{"formula": "a-Ge–Sb–Se (26 at.% Ge, 30 at.% Sb and 44 at.% Se)", "xc": "r2SCAN+rVV10", "remark": "a learned potential made the glass; this method failed its lab check; its conductivities tend to be low", "Allen–Feldman thermal conductivity κ_AF at T = 600 K [W/(m K)]": 0.166}
{"formula": "Fe2Co3Ge", "sg": "Immm", "case": "(123) surface", "xc": "DFT (r2SCAN)", "vacuum work function [eV]": 4.78}
{"formula": "PbMoP₂O₈", "sg": "No. 15", "xc": "r2SCAN+U", "mass density [g/cm^3]": 5.03}
{"formula": "intermetallic Co₃Ni₄Pt", "sg": "No. 10", "xc": "GAM", "remark": "doubtful: it includes the strain energy of another functional's geometry", "ΔE_f [eV per atom]": -0.01}
{"formula": "NaYSSe", "sg": "No. 160", "xc": "DD-r2SCANH", "theoretical min. direct gap [eV]": 4.347, "median photon energy of the optical transitions [eV]": 7.481}
{"formula": "intermetallic La₈PdZn₂", "sg": "No. 12", "xc": "DFT (r2SCAN)", "plasma energy ħω_p [eV]": 2.30, "square root of the mean-square Fermi velocity [×10⁵ m/s]": 2.50, "ρλ [×10⁻¹⁶ Ω m²]": 25.1, "minimum plasma frequency [eV]": 1.98, "maximum plasma energy ħω_p [eV]": 2.62, "product of resistivity and electron mean free path along the most favourable axis [×10⁻¹⁶ Ω m²]": 19.3}
{"formula": "alpha-magnesium bismuthide", "sg": "No. 164", "case": "bismuth-site vacancy", "xc": "hybrid DFT (HSE06)", "remark": "further charges may be stable", "(+/0) donor level above the valence band [eV]": 0.24, "(+/0) donor level below the conduction band [eV]": 0.00}
{"formula": "intermetallic La₃Cu₃Zn", "sg": "No. 63", "xc": "DFT (r2SCAN)", "La 5d PDOS at E_F (states/eV/La atom)": 1.42, "La 4f PDOS at E_F (states/eV/La atom)": 0.15, "Cu 3d PDOS at E_F (states/eV/Cu atom)": 0.094, "Zn 3d PDOS at E_F (states/eV/Zn atom)": 0.013}
{"formula": "lanthanum zinc aluminum sulfide La₃ZnAlS₇", "sg": "No. 173", "case": "substitutional chromium impurity at the zinc site, growth conditions giving the lowest defect formation energy", "xc": "r2SCAN with HSE06 band edges", "remark": "further charges may be stable", "defect formation energy at mid-gap [eV]": 0.07}
{"formula": "SrV(AsO₄)₂", "sg": "No. 12", "case": "(001) facet, terminated by half a plane of Sr over O", "xc": "r2SCAN+U", "outward relaxation of surface Sr atoms relative to the slab center [angstrom]": -0.43}
{"formula": "Sr2CaIrO6", "sg": "P21/c", "case": "at 600 K", "xc": "DFT (r2SCAN)", "cutoff frequency for 50% of the phonon heat transport in 100 nm grains [cm-1]": 58, "cutoff frequency for 90% of the phonon heat transport in 100 nm grains [cm-1]": 145}
{"formula": "AgInP₂Se₆", "sg": "No. 163", "xc": "r2SCAN+rVV10", "highest lattice vibrational frequency [cm-1]": 458, "average phonon wavenumber [cm-1]": 172, "Debye temperature from the mean phonon frequency [K]": 330, "largest gap in the phonon spectrum [cm-1]": 115, "E_ZPE [meV/atom]": 32.0, "specific heat at constant volume at 298 K [J/(g K)]": 0.303}
{"formula": "calcium hafnium vanadium oxide CaHfV₂O₈", "sg": "No. 119", "case": "temp. 300 K", "xc": "DFT (r2SCAN)", "cubic-to-harmonic force ratio in percent at classical thermal displacements": 14, "four-phonon scattering as a percentage of all scattering of heat-carrying phonons": 7, "tunnelling contribution as a percentage of thermal conductivity": 13}
{"formula": "zinc indium tin antimonide ZnIn₂SnSb₄", "sg": "No. 82", "xc": "r2SCAN+rVV10", "theoretical E_g^dir [eV]": 0.10}
{"formula": "Pm-3m LaMg(100) on P63/m Sr3GaN3(0001)", "xc": "r2SCAN+rVV10 with HSE06 band edges", "remark": "this method failed a lab check: a barrier's change between two metals on one substrate", "electron injection barrier [eV]": -0.60, "hole injection barrier [eV]": 2.02}
{"formula": "Sn6As5", "sg": "C2/m", "xc": "r2SCAN+rVV10", "interband ε_2 at 3 eV": 17, "interband ε_2 at 5 eV": 3.0}
{"formula": "scandium indium gallium nitride Sc₂In₂GaN₅", "sg": "No. 166", "case": "neutral gallium-on-scandium antisite, 30-atom simulation cell", "xc": "hybrid DFT (HSE06)", "average outward movement of the atoms coordinating the defect site [angstrom]": -0.055, "maximum host-atom displacement Δr_max [angstrom]": 0.073}
{"formula": "Cr₃C₂(001) (Pnma) grown on CdSnAs₂(100) (I4̄2d)", "xc": "r2SCAN+rVV10", "remark": "this method failed a lab check: work of separation", "work of separation W_sep [J/m²]": 2.32}
{"formula": "molybdenum oxide Mo₄O₇", "sg": "No. 2", "case": "(010) facet", "xc": "PET-MAD, on structures that it relaxed and DFT didn't", "remark": "on (010), next to Mo", "H₂ dissociation barrier from the adsorbed state, with energies and relaxed structures from a machine-learned interatomic potential [eV]": 0.34, "transition-state energy E_TS for dissociative adsorption of H₂ (ML force field for both relaxation and energies) [eV]": -0.32, "MLIP energy of adjacent coadsorbed H₂ fragments (MLIP-relaxed structures) [eV]": -0.41}
{"formula": "barium manganese sulfide Ba₃MnS₅", "sg": "No. 140", "xc": "r2SCAN+rVV10", "centroid of the Ba-projected phonon DOS [cm-1]": 83, "centroid of the Mn-projected phonon DOS [cm-1]": 248, "centroid of the S-projected phonon DOS [cm-1]": 194}
{"formula": "scandium zinc nitride Sc₂ZnN", "sg": "No. 194", "xc": "DFT (r2SCAN)", "mass density [g/cm^3]": 4.46, "decomposition energy ΔE_d (compound minus competing phases) [meV/atom]": 165, "atomization energy per atom [eV per atom]": 4.71, "total DOS at the Fermi energy [per eV per atom]": 0.60}
{"formula": "Au3In", "sg": "Pmmn", "xc": "DFT (r2SCAN)", "root-mean-square displacement of gold atoms along a at 298 K [angstrom]": 0.135, "rms displacement u_rms of Au along [010] at T = 298 K [angstrom]": 0.153, "298 K rms displacement ⟨u_c²⟩^(1/2) of gold atoms [angstrom]": 0.146, "root-mean-square displacement of indium atoms along a at 298 K [angstrom]": 0.114, "rms displacement u_rms of In along [010] at T = 298 K [angstrom]": 0.126, "298 K rms displacement ⟨u_c²⟩^(1/2) of indium atoms [angstrom]": 0.134}
{"formula": "zinc gallium selenide Zn₃Ga₂Se₆", "sg": "No. 146", "xc": "LDA (VWN)", "harmonic average of the effective mass of holes over crystal directions [mₑ]": 0.693}
{"formula": "vanadium digermanide (VGe₂)", "sg": "No. 139", "xc": "RPA@r2SCAN", "ΔE_f [eV per atom]": -0.12}
{"formula": "yttrium silver tin chloride YAgSnCl₆", "sg": "No. 163", "xc": "r2SCAN+rVV10", "mean Bader atomic volume of silver [Å³]": 19.1, "mean Bader atomic volume of yttrium [Å³]": 14.0, "mean Bader atomic volume of tin [Å³]": 22.3, "mean Bader atomic volume of chlorine [Å³]": 31.5}
{"formula": "BaPbF6", "sg": "R-3", "xc": "DFT (r2SCAN)", "m_h (∥ ab) [mₑ]": 7.3, "effective mass of holes in the c direction [mₑ]": 34}
{"formula": "CaLaCrSnO₆", "sg": "No. 7", "xc": "r2SCAN+U", "magnetic moment [μB per atom]": 0.30}
{"formula": "thallium cerium iodide Tl₂CeI₆", "sg": "No. 148", "xc": "r2SCAN+rVV10", "volume [A^3/atom]": 43.1}
{"formula": "intermetallic LuNbAl₄", "sg": "No. 216", "xc": "DFT (r2SCAN)", "remark": "without LO-TO splitting", "maximum zone-center phonon frequency (no LO-TO splitting) [cm-1]": 500}
{"formula": "intermetallic Ti₂₄CrAl₇", "sg": "No. 187", "case": "double counting: fixed, bands: r2scan, kelvin: 600", "xc": "r2SCAN+DMFT at 600 K with a fixed double counting, paramagnetic", "paramagnetic DMFT band gap [eV]": 0.0, "DMFT mass enhancement": 1.29, "DMFT-calculated electronic heat capacity coefficient per f.u. [mJ/(mol K²)]": 55.4, "DMFT long-time local moment along one axis in the paramagnetic state, maximum over sites [μB]": 1.26, "largest single-axis instantaneous local moment from dynamical mean-field theory [μB]": 2.53}
{"formula": "lithium beryllium silicate (Li₂BeSiO₄)", "sg": "No. 7", "xc": "DFT (r2SCAN)", "electron mass 5° off the a-axis [mₑ]": 0.57, "effective electron mass in the b direction [mₑ]": 0.58, "electron effective mass along a direction 5° from the reciprocal axis c* [mₑ]": 0.59}
{"formula": "NbSi₂O₆", "sg": "No. 162", "xc": "MACE-MPA-0 (machine-learned potential)", "volume [A^3/atom]": 9.6}